cubic W3Mo (Fm-3m) / DFT (r2SCAN) / majority-minus-minority spin polarisation of the current 0.00 % / ωp,min over all directions 7.19 eV / ωp (maximum over directions) 7.19 eV / ρλ 8.9 10⁻¹⁶ Ω m² / best-axis resistivity scaling figure of merit ρ0 × λ 8.9 10⁻¹⁶ Ω m² / resistivity × electron MFP, worst axis 8.9 10⁻¹⁶ Ω m²
Sc5Ru (C2/m) / DFT (r2SCAN) / majority-minus-minority spin polarisation of the current 0.00 % / ωp,min over all directions 1.61 eV / ωp (maximum over directions) 2.16 eV / ρλ 29.3 10⁻¹⁶ Ω m² / best-axis resistivity scaling figure of merit ρ0 × λ 24.3 10⁻¹⁶ Ω m² / resistivity × electron MFP, worst axis 36.1 10⁻¹⁶ Ω m²